| Compound | Symmetry | Case | Theory | E_ad of H₂O on a metal(loid) cation [eV] | E_ad of NH₃ on a metal(loid) cation [eV] | ΔΔE_ads(H₂O − NH₃) at a metal/metalloid ion site [eV] |
|---|---|---|---|---|---|---|
| triclinic MgNiGa₂(BO₃)₄(212) | No. 2 | on: cation | r2SCAN | -1.78 | -2.40 | 0.62 |